Calculated properties

When MgOZr3 (#63) is calculated with DFT (r2SCAN), the interband part of Im ε(ω) at a photon energy of 0.5 eV is 33, the interband part of Im ε(ω) at a photon energy of 0.75 eV is 28, the interband part of Im ε(ω) at a photon energy of 1 eV is 31, the interband part of Im ε(ω) at a photon energy of 1.25 eV is 30, the interband part of Im ε(ω) at a photon energy of 1.5 eV is 26 and the interband part of Im ε(ω) at a photon energy of 2 eV is 22. We ran r2SCAN+rVV10 on C10H16N4O7Zn (#2) and found that its cell volume per atom is 9 Å3/atom. We ran DFT (r2SCAN) on LaCmS3 (Pnma) and found that its conduction-band density-of-states effective mass is 0.48 m0, its conduction band effective density of states Nc at 300 K is 8.5e+18 cm⁻³, its energy separation to the next conduction band of the same spin is 0.41 eV, its effective hole mass is 1.1 m0, its valence band DOS mass is 2.3 m0 and its VB effective density of states at 300 K is 9e+19 cm⁻³. We ran r2SCAN+rVV10 on Cs3I8K3Pb (#166) and found that its per-atom electron population of the occupied Pb(6p) states is 1.6, its per-atom electron population of the occupied I(5p) states is 5.6 and its I 5p-band center vs. VBM (occupied states) is -0.85 eV. When GaNi4Sb12 (#204) is calculated with DFT (r2SCAN), the compression modulus is 80 GPa. We ran DFT (PBEsol) on GeMnRhRu (#216) and found that its compression modulus is 238 GPa. When Mg2ZnO3 (Immm) (temperature: 300, mass of: Zn, mass: 24.3) is calculated with Boltzmann equation in PET-MAD, on a structure that the potential relaxed and DFT didn't, with Zn's mass set to 24.3, the average κL at 300 K (MLIP, BTE, one element's mass modified) is 27.25 W m⁻¹ K⁻¹, the phonon thermal conductivity κph in the best heat-conducting direction at 300 K with the mass of one atomic species altered (Boltzmann transport, machine learning interatomic potential) is 29.39 W m⁻¹ K⁻¹, the smallest principal value of the MLIP-based BTE lattice thermal conductivity tensor at 300 K with the mass of one element artificially altered is 25.89 W m⁻¹ K⁻¹, the lattice thermal conductivity anisotropy ratio κ_max/κ_min at 300 K (BTE, machine-learned potential, one element's mass changed) is 1.13, the mean lattice thermal conductivity κl at 300 K from Boltzmann transport using an ML potential, with all elements monoisotopic and one assigned a different mass is 28.58 W m⁻¹ K⁻¹ and the mean frequency-normalised phonon broadening at 300 K from Boltzmann transport using an ML force field with one element's atomic mass artificially changed is 1.40 %. We ran r2SCAN+U on Gd2O6W (#19) (remark: the magnetic order is undecided) and found that its maximum on-site magnetic moment is 6.87 Bohr magnetons, its saturation magnetisation μ_0M_s is 0.00 T and its min(E_non-FM) − EFM is -1 meV per magnetic atom. We ran HSE06 with spin–orbit coupling on conduction-band electrons in Mg2OS (#59) and found that its max. power factor/τ (Seebeck magnitude ≥ 100 μV/K, T = 900 K) is 35 ×10¹⁰ W/(m K² s). We ran DFT (LDA) on AsFeNb (#189) (remark: not the ground state) and found that its net spin moment is 0.1 μB/atom. We ran r2SCAN+rVV10 on FrAtCl4 (C2/c) and found that its average net Bader charge per Fr atom is 0.89 e, its average net Bader charge per At atom is 1.34 e and its average net Bader charge per Cl atom is -0.56 e. We ran hybrid DFT (HSE06) on Zr replacing Si next to a Si vacancy in α-quartz silica (#154) (remark: a lower state of Zr_Si–v_Si(+1) may be missing; Zr_Si–v_Si can rearrange into a lower defect) and found that its binding energy of the complex (Fermi level at the valence band maximum, isolated defects minus complex) is 3.56 eV.